DFT results

[DFT-r2SCAN] Ag₂HgGeTe₂Se₂ in C2: unit-cell volume = 466.4 Å³, number of formula units Z = 2, volume per atom = 29.15 Å³
[vdW-DF-C09] GeBiSbS4 in I-4m2: unit cell volume (14 atoms) = 334.9 Å³
[DFT-r2SCAN] CuAgAl₂Te₄ in C2: unit cell volume (Z = 2) = 463.6 Å³
[DFT-PBEsol] Sr₂AlO₄ in I4/mmm: cell volume V (14 atoms) = 177.0 Å³, volume per atom = 12.64 Å³
[DFT-r2SCAN] ZnSc9N10 in P4/m: volume of the conventional unit cell = 225.6 Å³, number of atoms in the cell = 20, volume per atom = 11.28 Å³
[DFT (LDA)] BiNbTe₄ in P-6m2: cell volume V (Z = 1) = 169.8 Å³, volume per atom = 28.30 Å³
[DFT-PBEsol] Ge₃Si in P-4m2: cell volume = 88.69 Å³, number of atoms in the cell = 4
[DFT-r2SCAN] TaSiAs in P4/nmm: unit cell volume = 96.42 Å³, number of formula units Z = 2
[DFT (LDA)] GaAlO₃ in R3m: cell volume V (hexagonal axes, Z = 3) = 140.1 Å³, volume per atom = 9.341 Å³
[DFT-PBEsol] Zn₂Ge₃ in C2/m: volume of the unit cell = 171.6 Å³, number of atoms in the cell = 10, volume per atom = 17.16 Å³
[PET-OMat-S (machine-learned potential)] PrRhNiPbSb in P4/nmm: cell volume (10 atoms) = 214.3 Å³
[r2SCAN+rVV10] Ni₂S in Cmcm: volume of the conventional unit cell = 168.5 Å³, number of formula units Z = 4, volume per atom = 14.04 Å³
[PET-MAD-S 1.6+D3(BJ) (machine-learned potential)] LuHBrI in P-3m1: volume of the conventional unit cell = 181.4 Å³, number of formula units Z = 2
[GAM] Cs₂NaTlF₆ in Fm-3m: volume of the unit cell = 776.1 Å³, number of atoms in the cell = 40, volume per atom = 19.40 Å³
[DFT-PBEsol] Pt₄Cu₃AgSb₈ in P-3m1: unit-cell volume = 326.6 Å³, number of atoms in the cell = 16, volume per atom = 20.41 Å³
[DFT-PBEsol] Ga2Al3BN2As4 in Cm: conventional cell volume (Z = 2) = 414.4 Å³